Simulation summary

Task: estimate the DFT-r2SCAN result for Sr7Si21N32 in Cm.
Answer: net moment 0.00 μB per formula unit

Q: What does DFT-r2SCAN give for Nb2Mo2AlC3 in P63/mmc?
A: The total magnetic moment is 0.00 μB per formula unit.